Crystal, Space group, System, Theory, Remark, Result, measured
C13H19NO, "Cc, #9", -, HSE06, -, calculated band gap 5.7 eV, -
Gd2GeO5, P21/c, -, r2SCAN, -, energy above hull 0.0 meV/atom; cohesive energy 6.36 eV/atom; density 7.10 g/cm³, density 7.07 g/cm³
CaAuSb, P63/mmc, -, r2SCAN + spin-orbit coupling, "The undoped crystal's own electrons and holes change the coefficient by 10 μV/K or more up to 10²⁰ per cm³ at 300 K, up to 10²⁰ at 600 K and up to 10²⁰ at 900 K, and the second set's often at heavier doping and lower temperature too. Those values, of which some even have their sign reversed, hang on the overlap, and on giving electrons and holes the same relaxation time. r2SCAN can close a real gap", "undoped Seebeck coefficient (a, 300 K) 29 μV/K; undoped Seebeck coefficient (a, 600 K) 5 μV/K; undoped Seebeck coefficient (a, 900 K) -11 μV/K; undoped Seebeck coefficient (c, 300 K) 20 μV/K", -
N4 Ta1 Ti2 Zr1, "P2/m, #10", "point defect Bi_Ta, 1 out of 4", PBEsol, -, substitution energy 6.5 eV, -
Ag1 As1 O4 Zn1, "I-4, #82", point defect Ag_Zn, HSE06, -, transition level above valence band (0/-1) 0.77 eV; transition level below conduction band (0/-1) 2.03 eV, -
B7 N6 P1, "R3m, #160", -, r2SCAN, -, volume 7 Å³ per atom, -
C13H12N2O4S2, "P-1, #2", -, r2SCAN+rVV10 shifted to the HSE06 gap, -, refractive index at long wavelengths 1.81; electronic permittivity 3.26; refractive index at 589 nm 1.87; birefringence at long wavelengths 0.330; birefringence at 589 nm 0.387; Abbe number 17, -
C13H12O5, "P2_1, #4", -, r2SCAN+rVV10, -, electron density of states mass 2.9 m_e; effective density of conduction states at 300 K 1.2e+20 per cm³; distance to the next conduction band 0.71 eV; hole mass 15 m_e; hole density of states mass 9.0 m_e; effective density of valence states at 300 K 6.7e+20 per cm³, -
SbBO4, I41/amd, at 600 K, r2SCAN, -, lattice thermal conductivity (a) 9.9 W/(m K); lattice thermal conductivity (b) 9.9 W/(m K); lattice thermal conductivity (c) 12 W/(m K), -
Al1 Cu4 Zn1, "C2/m, #12", -, PBEsol, -, lowest optical phonon at the zone centre (negative if imaginary) 123.3 cm⁻¹, -
Sc2PbS, R3m, -, rev-vdW-DF2, -, density 6.47 g/cm³; energy above competing phases 33 meV/atom; states at Fermi level 0.59 per eV per atom, -
B3 Cl1 Eu5 O9, "C222_1, #20", -, r2SCAN, -, net moment 1.9 μB per atom, -
B6 Eu1, "Pm-3m, #221", -, r2SCANh, -, energy of formation -0.5 eV per atom, -
Ag2 Ca8 Ga1, "C2/m, #12", -, r2SCAN, -, energy above hull 46 meV/atom; cohesive energy 2.49 eV/atom; density 2.86 g/cm³, -
Ba1 O5 Pt1 Sm2, "P4/mbm, #127", -, HSE06, -, electronic permittivity 4.77; refractive index 2.18; birefringence 0.067; reflectance below the gap 0.138; electronic polarisability 17.6 Å³ per formula unit, -
ScCu4Al, F-43m, "Ge substituting for Al, 1 in 4", SOGGA, -, density of states within about 0.4 eV of the Fermi level 0.280 states/eV per atom, -